{"compound": "calcium iridium palladium silicide (Ca2Ir3PdSi4)", "space_group": "P-4m2", "method": "DFT-r2SCAN", "modulus of the palladium nuclear quadrupole coupling e²Qq/h [MHz]": 105, "highest Pd NQR frequency [MHz]": 31.4}
{"compound": "IrP3O9", "space_group": "Cc", "method": "DFT-r2SCAN", "bulk-to-shear modulus ratio": 1.80, "longitudinal acoustic velocity [km s⁻¹]": 5.33, "vt [km s⁻¹]": 3.01, "average elastic wave velocity vm [km s⁻¹]": 3.35, "characteristic Debye temperature Θ [K]": 432, "κ_min [W/mK]": 1.2}
{"compound": "InGeSe3", "space_group": "P-31m", "system": "plane: (1 0 0), donors: 10, acceptors: 10, bias: 0.3, permittivity: 4.25", "method": "Kwant, on bands from HSE06 with spin-orbit coupling", "remark": "for an indirect gap, without phonons, with a chosen permittivity of 4.25", "tunnelling current at a reverse bias of 0.3 V [log₁₀ of A/cm²]": 4.7, "zero-bias tunnelling resistance-area product R0A [log₁₀ of Ω cm²]": -1.3, "J_peak (forward tunnelling) [log₁₀ of A/cm²]": -0.6}
{"compound": "LaPtIn3", "space_group": "I4mm", "system": "+1% biaxial strain in the (001) plane", "method": "DFT-HSE06", "theoretical bandgap energy [eV]": 0.00}